Calculated properties

Within GGA-PBEsol, La12Ni23Rh36Be [P-6m2] is found to have a shear elastic modulus of 77 GPa and a Young's modulus of 203 GPa.
Within r²SCAN, AlInSeS2 [Cmc21] is found to have an ε∞ (r2SCAN) of 5.61.
Within GGA-PBEsol, CuLaAs [P-6m2] is found to have a wavenumber of the lowest-lying optical phonon at the Brillouin zone centre (negative if imaginary) of 97.03 cm-1, a basal-plane ρe-ph at 300 K of 66.30 uOhm cm, a phonon contribution to the c-axis resistivity at 300 K of 105.7 uOhm cm, an electron-phonon mass enhancement parameter λ of 0.707 and an electron mean free path at 300 K of 2.281 nm.
Within r²SCAN, RuMoHf2 [P4/mmm] is found to have a density of 13.26 g/cm³, an average distance from each atom to its closest neighbor of 2.825 angstrom, a cell parameter a of 4.631 angstrom, a c-axis lattice parameter of 3.236 angstrom and an average Hf-site bond length (8 nearest neighbors) of 2.825 angstrom.
Within r2SCAN+rVV10, Rb4GeWSe6 [P1] is found to have a shortest W–Se bond length of 2.32 angstrom, a shortest Ge–Se bond length of 2.35 angstrom and a shortest Rb–Se bond length of 3.36 angstrom.
Within r²SCAN, GaTiZr [P63/mmc] is found to have a 4p orbital population per Ga atom (occupied states) of 2.6 and an occupied Ga 4p band centre relative to EF of -2.19 eV.
Within r²SCAN, perovskite IrSrO3 is found to have an elastic modulus c11 of 240 GPa, an elastic modulus c12 of 130 GPa, an elastic modulus c13 of 180 GPa, an elastic modulus c22 of 310 GPa, an elastic modulus c23 of 138 GPa and an elastic modulus c33 of 262 GPa.
SnRb2Br5Cl [I4mm] was studied in HSE, where its calculated band gap equals 2.35 eV.
Within r²SCAN, Zn2La3Ca [P4/mmm] (remark: metallic, and in good metals electrons carry most of the heat) is found to have a Pugh's ratio B/G of 1.58, a speed of longitudinal sound waves of 3.29 km/s, a vt of 1.93 km/s, an average sound velocity of 2.14 km/s, a ΘD of 202 K and a minimal lattice thermal conductivity (k_min) of 0.40 W m-1 K-1.
Sr3Mn2TiO9 [P-3m1] (at 300 K) was studied in r2SCAN+U, where its frequency below which phonons contribute 50% of κL in 100 nm grains equals 151 cm-1 and its frequency below which phonons contribute 90% of κL in 100 nm grains equals 370 cm-1.
Within r²SCAN, 64ZrO2·36HfO2 glass (remark: a learned potential made the glass) is found to have a dielectric constant κ (static) of 21.8.
the InZnPtBa (11-20) surface [R3m] (6.7-Å-thick slab) was studied in HSE, where its vacuum work function equals 2.84 eV.
Within r2SCAN + spin-orbit coupling, free carriers (electrons) in TiGeTe6 [C2/m] (remark: The undoped crystal's own electrons and holes change the coefficient by 10 μV/K or more up to 10¹⁹ per cm³ at 600 K and up to 10²⁰ at 900 K, and the second set's often at heavier doping and lower temperature too. Those values hang on the gap, and on giving electrons and holes the same relaxation time. r2SCAN usually makes a gap too narrow. HSE06 gives these bands a gap of 0.48 eV) is found to have a maximum S²σ/τ at 300 K of 16 ×10¹⁰ W/(m K² s), a maximum S²σ/τ at 600 K of 29 ×10¹⁰ W/(m K² s) and a maximum S²σ/τ at 900 K of 30 ×10¹⁰ W/(m K² s).
LuSBr [Pmmn] was studied in r2SCAN+rVV10, where its mean phonon frequency ⟨ω⟩ for Lu atoms equals 105 cm-1, its mean phonon frequency ⟨ω⟩ for S atoms equals 251 cm-1 and its mean phonon frequency ⟨ω⟩ for Br atoms equals 109 cm-1.
TiZrGeS6 [P3m1] was studied in r2SCAN+D3(BJ), where its wavenumber of the lowest-lying optical phonon at the Brillouin zone centre (negative if imaginary) equals 27.46 cm-1.
Within r2SCAN+rVV10, CuSe6F2 [P-1] is found to have an elastic modulus c24 of -4.6 GPa, an elastic modulus c25 of 3.0 GPa, an elastic modulus c26 of 4.3 GPa, an elastic modulus c34 of -16.4 GPa, an elastic modulus c35 of -7.9 GPa and an elastic modulus c36 of 0.1 GPa.
Be2Ge2AsP3 [C2] was studied in r²SCAN (remark: signs depend on the cell's orientation), where its d16 (SHG) equals 29.3 pm/V, its d14 (SHG) equals -22.7 pm/V, its d23 (SHG) equals -22.1 pm/V and its d22 (SHG) equals 2.45 pm/V.
Within r²SCAN, the ZnCo3B2 (201) surface [C2/m] is found to have a surface formation energy of 2.24 J m-2.
RuFeSi2 [P4/mmm] was studied in SOGGA11 (remark: doubtful: the average over energy may be far from the value at the Fermi level itself, and can even change the other way), where its D(E) averaged from about 0.4 eV below to about 0.4 eV above EF equals 0.334 states/eV per atom.
Within r²SCAN, ZnLiKSbP [P4/nmm] is found to have a plasma frequency anisotropy ωp,mid/ωp,max along the principal axes of 1, a flat-surface solar absorptance of 50 %, a negative of the ratio of the real to the imaginary part of the permittivity at 1064 nm of 1.98, a reflectivity at 1064 nm of 65 % and a reflectivity difference ΔR between polarisations at λ = 1064 nm of 65 points.
Within r²SCAN, SrYCuSe3 [Cmcm] is found to have a m*h,a of 0.60 m₀, an effective mass of holes in the c direction of 0.92 m₀ and a hole effective mass along b of 1.9 m₀.
Cd2YAsO6 [R3] was studied in GAM, where its calculated band gap equals 2.15 eV.
NbSe2ICl [P-1] was studied in HSE, where its calculated band gap equals 1.79 eV.
The point defect Ge_Ga (next to 1 Ga and 3 Pt) in Ga3PtY3 [P-1] (1-in-12 replacement) was studied in r²SCAN, where its D(E) averaged from about 0.4 eV below to about 0.4 eV above EF equals 0.543 states/eV per atom.
Within r2SCAN, harmonic, Ag6(TeO6)(O2) [R-3] is found to have a highest phonon frequency calculated with r2SCAN of 1000 cm-1, a lowest r2SCAN phonon frequency at zone-boundary points q = G/2 (negative if imaginary) of 23 cm-1, a r2SCAN ratio of the top to the bottom of the first phonon gap (1 if gapless) of 1.02, a silver phonon band centre ωav (r2SCAN) of 90 cm-1 and a r²SCAN average force constant of silver of 84 N/m.
Within rVV10, MoSnS2Se2 [Pm] (P = 8 GPa) is found to have a D(E) averaged from about 0.2 eV below to about 0.2 eV above EF of 0.475 states/eV per atom.
RuYCaSrO6 [Pc] was studied in r²SCAN, where its ΔE to next VB (same spin) equals 0.00 eV.
Within r2SCAN with the RPA's correction, a neutral Zn vacancy in Zn2GeSiP4 [I-4] is found to have a RPA-corrected zinc vacancy formation energy of 3.60 eV.
Within r²SCAN, Cu2Sc7Se2 [Imm2] is found to have a μ0M of 0.12 T and a DOS spin polarization at EF of 20 %.
CeBaTl2F8 [Pmmm] was studied in r²SCAN, where its effective electron mass in the a direction equals 8.2 m₀.
InFe4Ti3 [P4/mmm] was studied in mBEEF (remark: doubtful: it includes the strain energy of another functional's geometry), where its ΔHf equals -0.24 eV atom⁻¹.
TaTmO4 [P2/c] (at T = 600 K) was studied in r²SCAN, where its lattice thermal conductivity along the a axis equals 3.7 W m-1 K-1, its κL along b equals 2.3 W m-1 K-1 and its κL along c equals 3.6 W m-1 K-1.